Simulation summary

| Crystal | Space group | Functional | Result |
|---|---|---|---|
| MoS4W | Cmm2 | r2SCAN+rVV10 | energy above the hull (EAH) 3 meV/atom; atomization energy per atom 5.40 eV/atom; mass density 6.14 g cm⁻³; formation enthalpy with spin-orbit coupling -0.938 eV/atom |
| CsRb2KV2O7 | C2/m | r2SCAN meta-GGA | energy above the hull (EAH) 26 meV/atom; atomization energy per atom 4.93 eV/atom; mass density 3.63 g cm⁻³ |